cubic La6CBi2 (space group Fm-3m) by r2SCAN+rVV10 → interband ε2 (3 eV) 17, interband ε2 (5 eV) 8.9
cubic V6NiAs (space group Pm-3) by r2SCAN → interband ε2 (0.5 eV) 84, interband ε2 (0.75 eV) 65, interband ε2 (1 eV) 58, interband ε2 (1.25 eV) 61, interband ε2 (1.5 eV) 54, interband ε2 (2 eV) 32
tetragonal La2NiZn3Ga4 (space group P-4m2) by r2SCAN → interband ε2 (3 eV) 13, interband ε2 (5 eV) 8.2
tetragonal LaNiIrGa2 (space group P4/nmm) by r2SCAN → interband ε2 (3 eV) 11, interband ε2 (5 eV) 7.3
tetragonal AgTe2Se (space group I4mm) by r2SCAN+rVV10 → interband ε2 (3 eV) 7.9, interband ε2 (5 eV) 3.9
LiRu2B2 (space group P4/mbm) by r2SCAN → interband ε2 (3 eV) 16, interband ε2 (5 eV) 9.8
Ta3SiN4 (space group Pm-3m) by r2SCAN → interband ε2 (3 eV) 11, interband ε2 (5 eV) 4.5
cubic Cs3Ca4F12 (space group Im-3m) by r2SCAN → interband ε2 (0.5 eV) 0.81, interband ε2 (0.75 eV) 0.46, interband ε2 (1 eV) 0.15, interband ε2 (1.25 eV) 0.06, interband ε2 (1.5 eV) 0.02, interband ε2 (2 eV) 0.00
tetragonal Y2Pt4Al3Si (space group P-4m2) by r2SCAN → interband ε2 (0.5 eV) 84, interband ε2 (0.75 eV) 57, interband ε2 (1 eV) 43, interband ε2 (1.25 eV) 30, interband ε2 (1.5 eV) 22, interband ε2 (2 eV) 12
tetragonal Cu3Sn (space group I4/mmm) by r2SCAN → interband ε2 (3 eV) 7.6, interband ε2 (5 eV) 7.6
tetragonal Nb5Ni4As4 (space group I4/m) by r2SCAN → interband ε2 (0.5 eV) 61, interband ε2 (0.75 eV) 53, interband ε2 (1 eV) 41, interband ε2 (1.25 eV) 34, interband ε2 (1.5 eV) 29, interband ε2 (2 eV) 22
EuCo2Ga3 (space group Cmcm) by r2SCAN → interband ε2 (3 eV) 13, interband ε2 (5 eV) 9.3
NiPtP (space group P21/m) by r2SCAN → interband ε2 (3 eV) 15, interband ε2 (5 eV) 8.2
Hf6CoGe2 (space group P-62m) by r2SCAN → interband ε2 (3 eV) 15, interband ε2 (5 eV) 8.6
cubic Sc6Pt13In4 (space group Im-3m) by r2SCAN → interband ε2 (3 eV) 14, interband ε2 (5 eV) 5.8
tetragonal BaNiN (space group P4/mmm) by r2SCAN → interband ε2 (0.5 eV) 4.4, interband ε2 (0.75 eV) 3.8, interband ε2 (1 eV) 5.2, interband ε2 (1.25 eV) 7.1, interband ε2 (1.5 eV) 7.2, interband ε2 (2 eV) 4.0
monoclinic Ag7Zn4Al (space group C2/m) by r2SCAN → interband ε2 (3 eV) 9.3, interband ε2 (5 eV) 3.3
trigonal Hf4As3P (space group P-3m1) by r2SCAN → interband ε2 (0.5 eV) 49, interband ε2 (0.75 eV) 40, interband ε2 (1 eV) 35, interband ε2 (1.25 eV) 29, interband ε2 (1.5 eV) 26, interband ε2 (2 eV) 19
tetragonal CaRhB (space group P4/nmm) by r2SCAN+rVV10 → interband ε2 (3 eV) 5.5, interband ε2 (5 eV) 5.5
tetragonal Hf6MoPd (space group I4/mmm) by r2SCAN → interband ε2 (3 eV) 15, interband ε2 (5 eV) 9.4
orthorhombic Ca3Ni4Si4 (space group Immm) by r2SCAN → interband ε2 (3 eV) 6.8, interband ε2 (5 eV) 6.0
orthorhombic PuRuAsH2 (space group Cmcm) by r2SCAN → interband ε2 (3 eV) 9.4, interband ε2 (5 eV) 10
orthorhombic KCuZrTeS2 (space group Cmcm) by r2SCAN+rVV10 → interband ε2 (0.5 eV) 0.72, interband ε2 (0.75 eV) 0.62, interband ε2 (1 eV) 1.8, interband ε2 (1.25 eV) 1.6, interband ε2 (1.5 eV) 2.0, interband ε2 (2 eV) 7.9
orthorhombic Mg5HfIr6 (space group Cmmm) by r2SCAN → interband ε2 (0.5 eV) 49, interband ε2 (0.75 eV) 17, interband ε2 (1 eV) 9.3, interband ε2 (1.25 eV) 6.6, interband ε2 (1.5 eV) 5.9, interband ε2 (2 eV) 15